Simulation summary

Task: estimate the HSE06 result for Co3Fe4(PO4)6 (No. 2).
Answer: maximum magnitude of the atomic-sphere moment μ(Fe) 4.01 μ_B, maximum magnitude of the atomic-sphere moment μ(Co) 2.65 μ_B and maximum magnitude of the atomic-sphere moment μ(O) 0.12 μ_B

Q: What does r²SCAN+rVV10 give for a (431)-oriented P4O6 surface (No. 217)?
A: The surface formation energy is 0.07 J/m².

Task: estimate the r2SCAN result for BaRh2P2 (No. 139).
Answer: axial strain ε_a (%) at a volume strain of 1% 0.25 and percent change in lattice parameter c per 1% change in volume 0.49

Q: What does r²SCAN+rVV10 give for BaBiO(BO3) (No. 62)?
A: The magnetic moment per atom is 0.00 Bohr magnetons per atom.

Task: estimate the HSE06 result for SrLa2AlN (P4/mmm).
Answer: minimum optical phonon frequency ω_min at the Γ point (imaginary modes negative) 30.41 cm-1

Task: estimate the r2SCAN result for CaScGa2Al2 (No. 164).
Answer: ε_2^inter(0.5 eV) 70, ε_2^inter(0.75 eV) 42, ε_2^inter(1 eV) 36, ε_2^inter(1.25 eV) 23, ε_2^inter(1.5 eV) 18 and ε_2^inter(2 eV) 19

Task: estimate the HSE06 with spin–orbit coupling result for an InAlAs (In content 93.75%)/InAlSb (In content 12.5%) heterostructure on In0.125Al0.875Sb(110).
Answer: conduction band lineup (In0.125Al0.875Sb measured from In0.9375Al0.0625As) 1.59 eV, valence band lineup (In0.9375Al0.0625As measured from In0.125Al0.875Sb) -0.187 eV, calculated energy gap of In0.9375Al0.0625As 0.0907 eV and calculated energy gap of In0.125Al0.875Sb 1.49 eV

Task: estimate the SevenNet-0 (machine-learned potential) result for La4Ni6Rh2SiGe7 (No. 121).
Answer: enthalpy of formation -0.79 eV/atom

Q: What does PBEsol give for Cu2InGaTe4 (No. 121) (+0.5% biaxial strain in the (001) plane)?
A: The minimum optical phonon frequency ω_min at the Γ point (imaginary modes negative) is 48.34 cm-1.

Q: What does r2SCAN give for Sc2Au3In (No. 164)?
A: The worst-axis ρ_0λ is 22.4 ×10⁻¹⁶ Ω m².

Task: estimate the r2SCAN result for La2Rh5SnB2 (P4/mbm).
Answer: La-5d N(E_F) per eV per La atom 0.17, La-4f N(E_F) per eV per La atom 0.022, Rh-4d N(E_F) per eV per Rh atom 0.37, Sn-5s N(E_F) per eV per Sn atom 0.056, Sn-5p N(E_F) per eV per Sn atom 0.22 and B-2p N(E_F) per eV per B atom 0.16

Task: estimate the r²SCAN+U result for AuAsO4 (C2/c).
Answer: density 6.06 g/cm^3 and energy above the convex hull of competing phases -45 meV per atom

Task: estimate the r2SCAN result for Y3AlO6 (No. 36).
Answer: energy separation ΔE to the next valence band 0.14 eV

Q: What does r²SCAN with spin–orbit coupling give for Ba3TiMoO8 (R3m)?
A: The spin splitting of the valence band is 6 meV, the spin splitting of the conduction band is 5 meV and the conduction-band spin-splitting coefficient α is 0.08 eV Å.

Q: What does r2SCAN give for Ca3Pt2Zn2As4 (P-3m1)?
A: The Drude plasma frequency is 3.78 eV, the v_F,rms is 6.30 ×10⁵ m/s, the λ × ρ_0 is 25.7 ×10⁻¹⁶ Ω m², the min. plasma freq. is 0.49 eV, the plasma frequency along the direction where it is highest is 4.61 eV and the ρ_0λ along the best axis is 17.3 ×10⁻¹⁶ Ω m².

Q: What does r2SCAN give for the 119Sn Mössbauer spectrum of La4AuSn (P21/m)?
A: The isomer shift at Sn nuclei (CaSnO3 or SnO2 standard) is 1.81 mm/s.